Calculated properties

1. SnAgZr (Pnma): r2SCAN meta-GGA energy above the convex hull 90 meV per atom, E_coh 4.25 eV/atom, electronic DOS g(E_F) 0.38 per eV per atom, Sommerfeld parameter γ from the bare DOS at E_F 2.70 mJ/(mol K²), theoretical density 8.47 g cm⁻³, SOC-corrected formation energy -0.308 eV/atom
2. PtNa2Br5 (Cmcm): r²SCAN+rVV10 energy above the convex hull 68 meV per atom, E_coh 2.98 eV/atom, electronic DOS g(E_F) 0.06 per eV per atom, Sommerfeld parameter γ from the bare DOS at E_F 1.20 mJ/(mol K²), theoretical density 4.56 g cm⁻³, SOC-corrected formation energy -1.004 eV/atom
3. EuK3P2S8 (P21): r²SCAN+rVV10 energy above the convex hull 0.0 meV per atom, E_coh 3.81 eV/atom, electronic DOS g(E_F) 0.37 per eV per atom, Sommerfeld parameter γ from the bare DOS at E_F 12.2 mJ/(mol K²), theoretical density 2.76 g cm⁻³
4. ScYGe2 (Amm2): r2SCAN meta-GGA energy above the convex hull 33 meV per atom, E_coh 4.88 eV/atom, electronic DOS g(E_F) 0.47 per eV per atom, Sommerfeld parameter γ from the bare DOS at E_F 4.40 mJ/(mol K²), theoretical density 5.52 g cm⁻³
5. GaCu2Sr (R-3m): r2SCAN meta-GGA energy above the convex hull 0.0 meV per atom, E_coh 3.38 eV/atom, electronic DOS g(E_F) 0.45 per eV per atom, Sommerfeld parameter γ from the bare DOS at E_F 4.28 mJ/(mol K²), theoretical density 5.70 g cm⁻³
6. PdNbSe5 (Cmcm): r²SCAN+rVV10 energy above the convex hull 15 meV per atom, E_coh 4.12 eV/atom, electronic DOS g(E_F) 0.21 per eV per atom, Sommerfeld parameter γ from the bare DOS at E_F 3.43 mJ/(mol K²), theoretical density 6.26 g cm⁻³
7. InRhBa6 (C2/m): r²SCAN+rVV10 energy above the convex hull 85 meV per atom, E_coh 2.92 eV/atom, electronic DOS g(E_F) 0.73 per eV per atom, Sommerfeld parameter γ from the bare DOS at E_F 13.84 mJ/(mol K²), theoretical density 4.20 g cm⁻³
8. ullmannite NiSbS: r2SCAN meta-GGA energy above the convex hull 0.0 meV per atom, E_coh 3.73 eV/atom, electronic DOS g(E_F) 0.40 per eV per atom, Sommerfeld parameter γ from the bare DOS at E_F 2.85 mJ/(mol K²), theoretical density 6.76 g cm⁻³, SOC-corrected formation energy -0.348 eV/atom [lab value: density 6.65 g/cm³ (ullmannite)]
9. RhCaSbO6 (P-31c): r2SCAN meta-GGA energy above the convex hull 102 meV per atom, E_coh 4.67 eV/atom, electronic DOS g(E_F) 0.21 per eV per atom, Sommerfeld parameter γ from the bare DOS at E_F 4.32 mJ/(mol K²), theoretical density 5.10 g cm⁻³, SOC-corrected formation energy -1.657 eV/atom
10. CoLa2B10 (Pbam): r2SCAN meta-GGA energy above the convex hull 0.0 meV per atom, E_coh 6.35 eV/atom, electronic DOS g(E_F) 0.21 per eV per atom, Sommerfeld parameter γ from the bare DOS at E_F 6.4 mJ/(mol K²), theoretical density 5.46 g cm⁻³
11. PtRhRuTa (Pmmm): r2SCAN meta-GGA energy above the convex hull 0.0 meV per atom, E_coh 6.96 eV/atom, electronic DOS g(E_F) 0.44 per eV per atom, Sommerfeld parameter γ from the bare DOS at E_F 4.12 mJ/(mol K²), theoretical density 16.34 g cm⁻³, SOC-corrected formation energy -0.620 eV/atom
12. BiBa4P2 (I-42d): r²SCAN+rVV10 energy above the convex hull 89 meV per atom, E_coh 3.81 eV/atom, electronic DOS g(E_F) 0.95 per eV per atom, Sommerfeld parameter γ from the bare DOS at E_F 15.68 mJ/(mol K²), theoretical density 5.41 g cm⁻³, SOC-corrected formation energy -1.181 eV/atom